Computed values

According to r²SCAN, the 119Sn Mössbauer spectrum of Pd3Sn2Se2 (space group R-3m) has a ⟨δ⟩ relative to CaSnO3 or SnO2 of 2.91 mm/s.
According to r²SCAN, the 119Sn Mössbauer effect in rhombohedral NiFe3Sn2(PO4)6 (space group No. 146) has a ⟨δ⟩ relative to CaSnO3 or SnO2 of -0.02 mm/s.
At the r2SCAN+rVV10 level, the 119Sn Mössbauer spectrum of MnScSn2Te5 (space group Cmc21) shows a ⟨δ⟩ relative to CaSnO3 or SnO2 of 3.21 mm/s.
According to r²SCAN, the 119Sn Mössbauer effect in orthorhombic Sc6Co2Sn (space group No. 71) has a ⟨δ⟩ relative to CaSnO3 or SnO2 of 1.71 mm/s.
At the r²SCAN level, the 119Sn Mössbauer effect in tetragonal Ba2Pd4Sn3As (space group No. 115) shows a ⟨δ⟩ relative to CaSnO3 or SnO2 of 2.02 mm/s.